Computed values

Task: estimate the r2SCAN+rVV10 shifted to the HSE06 gap result for orthorhombic Rb$_2$HfSe$_3$ (Cmcm).
Answer: calculated absorption threshold measured from the band-gap energy 0.02 eV, threshold energy for direct absorption of 10 per micrometer 2.47 eV, optical absorption coefficient for vertical transitions at a wavelength of 589 nm 0.00 per μm and ideal solar conversion efficiency of a 0.5 micron thick PV cell without phonon-assisted absorption 16.1 %

Q: What does r2SCAN shifted to the HSE06 gap give for trigonal BaCaTc$_2$O$_8$ (P-3m1)?
A: The calculated absorption threshold measured from the band-gap energy is 0.07 eV, the threshold energy for direct absorption of 10 per micrometer is 1.78 eV and the ideal solar conversion efficiency of a 0.5 micron thick PV cell without phonon-assisted absorption is 19.3 %.

Task: estimate the r2SCAN+rVV10 shifted to the HSE06 gap result for AgNpBr6 (C2/m).
Answer: calculated absorption threshold measured from the band-gap energy 0.37 eV, threshold energy for direct absorption of 10 per micrometer 1.29 eV, optical absorption coefficient for vertical transitions at a wavelength of 589 nm 1.8 per μm and ideal solar conversion efficiency of a 0.5 micron thick PV cell without phonon-assisted absorption 20.4 %

Task: estimate the r2SCAN shifted to the HSE06 gap result for tetragonal Ag$_4$TiS$_4$ (I-42m).
Answer: calculated absorption threshold measured from the band-gap energy 0.56 eV, threshold energy for direct absorption of 10 per micrometer 2.90 eV, optical absorption coefficient for vertical transitions at a wavelength of 589 nm 0.00 per μm and ideal solar conversion efficiency of a 0.5 micron thick PV cell without phonon-assisted absorption 6.8 %

Q: What does r2SCAN+rVV10 shifted to the HSE06 gap give for RbTcBr5 (C2/c)?
A: The calculated absorption threshold measured from the band-gap energy is 0.38 eV, the threshold energy for direct absorption of 10 per micrometer is 2.22 eV, the optical absorption coefficient for vertical transitions at a wavelength of 589 nm is 5.6 per μm and the ideal solar conversion efficiency of a 0.5 micron thick PV cell without phonon-assisted absorption is 24.2 %.

Q: What does r2SCAN shifted to the HSE06 gap give for orthorhombic Ba$_2$YCu$_3$O$_6$F (Pmmm)?
A: The calculated absorption threshold measured from the band-gap energy is 0.44 eV, the threshold energy for direct absorption of 10 per micrometer is 3.12 eV, the optical absorption coefficient for vertical transitions at a wavelength of 589 nm is 0.00 per μm and the ideal solar conversion efficiency of a 0.5 micron thick PV cell without phonon-assisted absorption is 5.1 %.

Q: What does r2SCAN shifted to the HSE06 gap give for YOS (Cmce)?
A: The calculated absorption threshold measured from the band-gap energy is 0.98 eV, the threshold energy for direct absorption of 10 per micrometer is 4.46 eV, the optical absorption coefficient for vertical transitions at a wavelength of 589 nm is 0.00 per μm and the ideal solar conversion efficiency of a 0.5 micron thick PV cell without phonon-assisted absorption is 2.0 %.

Q: What does r2SCAN shifted to the HSE06 gap give for tetragonal Ba$_4$NpN$_5$ (I4)?
A: The calculated absorption threshold measured from the band-gap energy is 0.71 eV, the threshold energy for direct absorption of 10 per micrometer is 2.78 eV, the optical absorption coefficient for vertical transitions at a wavelength of 589 nm is 0.66 per μm and the ideal solar conversion efficiency of a 0.5 micron thick PV cell without phonon-assisted absorption is 12.9 %.

Q: What does r2SCAN+U shifted to the HSE06 gap give for tetragonal ZnMnRuO$_6$ (P4$_2$nm)?
A: The calculated absorption threshold measured from the band-gap energy is 0.05 eV, the threshold energy for direct absorption of 10 per micrometer is 1.29 eV, the optical absorption coefficient for vertical transitions at a wavelength of 589 nm is 36 per μm and the ideal solar conversion efficiency of a 0.5 micron thick PV cell without phonon-assisted absorption is 31.5 %.

Q: What does r2SCAN shifted to the HSE06 gap give for monoclinic TaNbIr$_2$Ge$_2$ (Pm)?
A: The calculated absorption threshold measured from the band-gap energy is 0.77 eV, the threshold energy for direct absorption of 10 per micrometer is 2.46 eV, the optical absorption coefficient for vertical transitions at a wavelength of 589 nm is 0.31 per μm and the ideal solar conversion efficiency of a 0.5 micron thick PV cell without phonon-assisted absorption is 12.3 %.

Q: What does r2SCAN+U shifted to the HSE06 gap give for trigonal FeTiRuO$_6$ (P-31c)?
A: The calculated absorption threshold measured from the band-gap energy is 0.49 eV, the threshold energy for direct absorption of 10 per micrometer is 2.71 eV, the optical absorption coefficient for vertical transitions at a wavelength of 589 nm is 0.00 per μm and the ideal solar conversion efficiency of a 0.5 micron thick PV cell without phonon-assisted absorption is 10.7 %.

Task: estimate the r2SCAN shifted to the HSE06 gap result for trigonal Tl$_2$NiPd$_3$Se$_6$ (P-3m1).
Answer: calculated absorption threshold measured from the band-gap energy 0.02 eV, threshold energy for direct absorption of 10 per micrometer 1.07 eV, optical absorption coefficient for vertical transitions at a wavelength of 589 nm 56 per μm and ideal solar conversion efficiency of a 0.5 micron thick PV cell without phonon-assisted absorption 16.0 %

Q: What does r2SCAN+rVV10 shifted to the HSE06 gap give for orthorhombic NaCa$_3$Sb$_2$H (Immm)?
A: The calculated absorption threshold measured from the band-gap energy is 0.35 eV, the threshold energy for direct absorption of 10 per micrometer is 2.56 eV, the optical absorption coefficient for vertical transitions at a wavelength of 589 nm is 3.0 per μm and the ideal solar conversion efficiency of a 0.5 micron thick PV cell without phonon-assisted absorption is 18.7 %.

Q: What does r2SCAN+rVV10 shifted to the HSE06 gap give for monoclinic NaPaBr$_4$ (C2/m)?
A: The calculated absorption threshold measured from the band-gap energy is 0.02 eV, the threshold energy for direct absorption of 10 per micrometer is 1.67 eV, the optical absorption coefficient for vertical transitions at a wavelength of 589 nm is 0.58 per μm and the ideal solar conversion efficiency of a 0.5 micron thick PV cell without phonon-assisted absorption is 29.8 %.

Task: estimate the r2SCAN+rVV10 shifted to the HSE06 gap result for Cs3RbRh2O6 (C2/m).
Answer: calculated absorption threshold measured from the band-gap energy 0.02 eV and threshold energy for direct absorption of 10 per micrometer 2.08 eV

Task: estimate the r2SCAN+rVV10 shifted to the HSE06 gap result for Sr2SnTe4 (Ama2).
Answer: calculated absorption threshold measured from the band-gap energy 0.70 eV, threshold energy for direct absorption of 10 per micrometer 2.44 eV, optical absorption coefficient for vertical transitions at a wavelength of 589 nm 0.45 per μm and ideal solar conversion efficiency of a 0.5 micron thick PV cell without phonon-assisted absorption 13.4 %

Q: What does r2SCAN shifted to the HSE06 gap give for monoclinic PbCH$_5$SBr$_3$ (Pm)?
A: The calculated absorption threshold measured from the band-gap energy is 0.11 eV, the threshold energy for direct absorption of 10 per micrometer is 3.21 eV, the optical absorption coefficient for vertical transitions at a wavelength of 589 nm is 0.00 per μm and the ideal solar conversion efficiency of a 0.5 micron thick PV cell without phonon-assisted absorption is 11.1 %.

Task: estimate the r2SCAN+rVV10 shifted to the HSE06 gap result for monoclinic Tl$_3$Y$_2$NpTe$_6$ (C2/m).
Answer: calculated absorption threshold measured from the band-gap energy 1.00 eV, threshold energy for direct absorption of 10 per micrometer 2.28 eV, optical absorption coefficient for vertical transitions at a wavelength of 589 nm 3.4 per μm and ideal solar conversion efficiency of a 0.5 micron thick PV cell without phonon-assisted absorption 9.6 %

Q: What does r2SCAN shifted to the HSE06 gap give for tetragonal NaMnSb (P4/nmm)?
A: The calculated absorption threshold measured from the band-gap energy is 0.41 eV, the threshold energy for direct absorption of 10 per micrometer is 2.16 eV, the optical absorption coefficient for vertical transitions at a wavelength of 589 nm is 9.4 per μm and the ideal solar conversion efficiency of a 0.5 micron thick PV cell without phonon-assisted absorption is 19.9 %.

Q: What does r2SCAN shifted to the HSE06 gap give for 2-manganese tetraphosphide?
A: The calculated absorption threshold measured from the band-gap energy is 0.25 eV, the threshold energy for direct absorption of 10 per micrometer is 2.48 eV, the optical absorption coefficient for vertical transitions at a wavelength of 589 nm is 3.7 per μm and the ideal solar conversion efficiency of a 0.5 micron thick PV cell without phonon-assisted absorption is 24.4 %.

Task: estimate the r2SCAN+rVV10 shifted to the HSE06 gap result for triclinic C$_{13}$H$_9$N$_3$O$_6$S$_4$ (P-1).
Answer: calculated absorption threshold measured from the band-gap energy 0.02 eV, threshold energy for direct absorption of 10 per micrometer 1.03 eV, optical absorption coefficient for vertical transitions at a wavelength of 589 nm 0.00 per μm and ideal solar conversion efficiency of a 0.5 micron thick PV cell without phonon-assisted absorption 15.9 %

Q: What does r2SCAN+rVV10 shifted to the HSE06 gap give for monoclinic CsCrSnS$_4$ (Pm)?
A: The calculated absorption threshold measured from the band-gap energy is 0.58 eV, the threshold energy for direct absorption of 10 per micrometer is 3.21 eV, the optical absorption coefficient for vertical transitions at a wavelength of 589 nm is 0.00 per μm and the ideal solar conversion efficiency of a 0.5 micron thick PV cell without phonon-assisted absorption is 8.6 %.

Task: estimate the r2SCAN+rVV10 shifted to the HSE06 gap result for monoclinic Rb$_2$PbPuBr$_8$ (P2/m).
Answer: calculated absorption threshold measured from the band-gap energy 0.28 eV, threshold energy for direct absorption of 10 per micrometer 4.20 eV, optical absorption coefficient for vertical transitions at a wavelength of 589 nm 2.0 per μm and ideal solar conversion efficiency of a 0.5 micron thick PV cell without phonon-assisted absorption 25.1 %

Task: estimate the r2SCAN+rVV10 shifted to the HSE06 gap result for orthorhombic HoYAg$_2$Te$_4$ (Cmm2) (remark: 4f levels left out).
Answer: calculated absorption threshold measured from the band-gap energy 0.52 eV, threshold energy for direct absorption of 10 per micrometer 2.54 eV, optical absorption coefficient for vertical transitions at a wavelength of 589 nm 2.6 per μm and ideal solar conversion efficiency of a 0.5 micron thick PV cell without phonon-assisted absorption 18.8 %

Task: estimate the r2SCAN+rVV10 shifted to the HSE06 gap result for monoclinic selenium monosulfide (SeS) (C2).
Answer: calculated absorption threshold measured from the band-gap energy 0.08 eV, threshold energy for direct absorption of 10 per micrometer 2.63 eV, optical absorption coefficient for vertical transitions at a wavelength of 589 nm 0.00 per μm and ideal solar conversion efficiency of a 0.5 micron thick PV cell without phonon-assisted absorption 12.3 %

Q: What does r2SCAN+rVV10 shifted to the HSE06 gap give for monoclinic TaOI$_2$ (C2/m)?
A: The calculated absorption threshold measured from the band-gap energy is 0.51 eV, the threshold energy for direct absorption of 10 per micrometer is 3.09 eV, the optical absorption coefficient for vertical transitions at a wavelength of 589 nm is 0.017 per μm and the ideal solar conversion efficiency of a 0.5 micron thick PV cell without phonon-assisted absorption is 13.7 %.

Task: estimate the r2SCAN shifted to the HSE06 gap result for orthorhombic YAgSnSe$_3$ (Cmcm).
Answer: calculated absorption threshold measured from the band-gap energy 0.81 eV, threshold energy for direct absorption of 10 per micrometer 2.47 eV, optical absorption coefficient for vertical transitions at a wavelength of 589 nm 0.00 per μm and ideal solar conversion efficiency of a 0.5 micron thick PV cell without phonon-assisted absorption 10.1 %

Q: What does r2SCAN+U shifted to the HSE06 gap give for monoclinic FeV$_2$O$_6$ (C2/m)?
A: The calculated absorption threshold measured from the band-gap energy is 0.19 eV, the threshold energy for direct absorption of 10 per micrometer is 3.44 eV, the optical absorption coefficient for vertical transitions at a wavelength of 589 nm is 0.73 per μm and the ideal solar conversion efficiency of a 0.5 micron thick PV cell without phonon-assisted absorption is 16.8 %.

Task: estimate the r2SCAN+rVV10 shifted to the HSE06 gap result for triclinic C$_{22}$H$_{10}$Cl$_4$N$_2$ (P-1).
Answer: calculated absorption threshold measured from the band-gap energy 0.02 eV, threshold energy for direct absorption of 10 per micrometer 2.14 eV and ideal solar conversion efficiency of a 0.5 micron thick PV cell without phonon-assisted absorption 16.2 %

Q: What does r2SCAN+rVV10 shifted to the HSE06 gap give for monoclinic PbAuF$_5$ (C2/c)?
A: The calculated absorption threshold measured from the band-gap energy is 0.02 eV, the threshold energy for direct absorption of 10 per micrometer is 6.01 eV, the optical absorption coefficient for vertical transitions at a wavelength of 589 nm is 0.00 per μm and the ideal solar conversion efficiency of a 0.5 micron thick PV cell without phonon-assisted absorption is 7.7 %.

Task: estimate the r2SCAN+rVV10 shifted to the HSE06 gap result for monoclinic K$_2$LaAcTe$_4$ (P2/m).
Answer: calculated absorption threshold measured from the band-gap energy 0.46 eV, threshold energy for direct absorption of 10 per micrometer 2.91 eV, optical absorption coefficient for vertical transitions at a wavelength of 589 nm 0.00 per μm and ideal solar conversion efficiency of a 0.5 micron thick PV cell without phonon-assisted absorption 6.3 %

Q: What does r2SCAN shifted to the HSE06 gap give for RbCoHfS3 (P21/m)?
A: The calculated absorption threshold measured from the band-gap energy is 0.12 eV, the threshold energy for direct absorption of 10 per micrometer is 1.94 eV, the optical absorption coefficient for vertical transitions at a wavelength of 589 nm is 7.2 per μm and the ideal solar conversion efficiency of a 0.5 micron thick PV cell without phonon-assisted absorption is 29.1 %.